DFT results

Crystal, Space group, Theory, Result
Ga3AlN3P, P3m1, vdW-DF-C09, conventional cell volume (8 atoms) 106.4 Å³
BaCa₄Te₅, "C2/m, #12", r2SCAN, conventional cell volume 694.2 Å³; number of formula units Z 2
NdUH₂Br₄, "P-6m2, #187", r2SCAN+rVV10, conventional cell volume (8 atoms) 191.8 Å³
Co2NbSe2, Pnma, r2SCAN+rVV10, conventional cell volume 689.2 Å³; number of formula units Z 8
LiAgTaNbO₆, "R3, #146", SevenNet-0 (machine-learned potential), conventional cell volume (hexagonal axes) 361.3 Å³; number of atoms in the cell 30
C15 MgCu₂, -, revPBE, conventional cell volume (Z = 8) 358.6 Å³
MnB₄, "Pnnm, #58", HISS, conventional cell volume (Z = 2) 70.13 Å³; volume per atom 7.013 Å³
CdI2-type HfTe₂, -, r2SCAN+D4, conventional cell volume 94.44 Å³; number of formula units Z 1; volume per atom 31.48 Å³
B₆O, "R-3m, #166", PET-OMat-S+D3(BJ) (machine-learned potential), conventional cell volume (hexagonal axes) 304.5 Å³; number of atoms in the cell 42
K3AuTe, Pnma, r2SCAN, conventional cell volume 784.0 Å³; number of formula units Z 4
Ti₅ZnGa₃, "P6₃/mcm, #193", r2SCAN, conventional cell volume 284.0 Å³; number of atoms in the cell 18; volume per atom 15.78 Å³
MnCoNi6, P4/mmm, MACE-MPA-0 (machine-learned potential), conventional cell volume (Z = 1) 89.79 Å³; volume per atom 11.22 Å³
V4O2H7F, P1, r2SCAN, conventional cell volume 138.3 Å³; number of atoms in the cell 14
SnO₂, "P4₂/nmc, #137", WC, conventional cell volume (Z = 2) 69.62 Å³
ScInSi₂O₇, "C2, #5", PBEsol, conventional cell volume (22 atoms) 260.1 Å³; volume per atom 11.82 Å³
Bi₄CdTe₇, "P-3m1, #164", optB86b-vdW, conventional cell volume 402.1 Å³; number of formula units Z 1
TaMoCo₂, "Pmmm, #47", SevenNet-0 (machine-learned potential), conventional cell volume (Z = 1) 54.14 Å³
CsMgInAs2, C2/m, PBEsol, conventional cell volume 634.8 Å³; number of formula units Z 4
Ag2CuGeO4, C2/m, r2SCAN+U, conventional cell volume (16 atoms) 194.2 Å³
RuCoNiAl₃, "P3m1, #156", PBE, conventional cell volume (Z = 1) 74.69 Å³
SrNi₂Ge, "Pmmn, #59", r2SCAN, conventional cell volume 152.5 Å³; number of formula units Z 2
Ta₂NbMn, "P4/mmm, #123", r2SCAN, conventional cell volume 64.44 Å³; number of atoms in the cell 4
Ga₆P₄SbAs, "Pm, #6", GFN1-xTB (tight binding), conventional cell volume (12 atoms) 284.0 Å³
BaAlGeH, "P3m1, #156", PBEsol, conventional cell volume (4 atoms) 82.58 Å³; volume per atom 20.65 Å³
HfTi₃Se₅O₃, "Pmm2, #25", MACE-MPA-0 (machine-learned potential), conventional cell volume 241.1 Å³; number of formula units Z 1; volume per atom 20.09 Å³
CoFe, "Imma, #74", MACE-MPA-0 (machine-learned potential), conventional cell volume 93.00 Å³; number of atoms in the cell 8
Ni₃PdSn₃, "Cm, #8", MACE-MPA-0 (machine-learned potential), conventional cell volume (Z = 2) 238.7 Å³; volume per atom 17.05 Å³
Ti₂B₂C, "P6₃/mmc, #194", r2SCAN, conventional cell volume 91.90 Å³; number of atoms in the cell 10
HfTi₃, "Pm-3m, #221", PBEsol, conventional cell volume 71.26 Å³; number of formula units Z 1
Al₅Si, "P-62m, #189", LDA, conventional cell volume 93.40 Å³; number of atoms in the cell 6; volume per atom 15.57 Å³
ThTe₂O₆, "Pbcn, #60", r2SCAN+rVV10, conventional cell volume 522.0 Å³; number of formula units Z 4
SrCaCdP₂, "Cmc2₁, #36", r2SCAN, conventional cell volume 501.6 Å³; number of atoms in the cell 20